First-principles data

Calculations on InGaO$_{2}$ in No. 99 with optB86b-vdW+U yield a cell volume of 63.71 Å³ and a number of formula units Z of 1. With r²SCAN+rVV10, we obtain for TaMoTe2Se2 in P-3m1 a cell volume of 286.4 Å³ and a number of formula units Z of 2. With r²SCAN, we obtain for PrYO3 in Pnma a cell volume (Z = 4) of 301.4 Å³ and a volume per atom of 15.07 Å³. With r²SCAN, we obtain for Rb2Sc2HfO6 in P63/mcm a cell volume of 350.9 Å³ and a number of atoms in the cell of 22.